Crystal, Symmetry, Theory, QP renormalization factor Z_VBM, Quasiparticle renormalization factor Z at the CBM
monoclinic Ag2SeO3, #14, GW (G₀W₀@r2SCAN), 0.76, 0.81
monoclinic ordered CuGaSe1.5S0.5, #5, GW (G₀W₀@r2SCAN), 0.71, 0.78
Hg3O2Cl2, P21/c, GW (G₀W₀@r2SCAN), 0.73, 0.78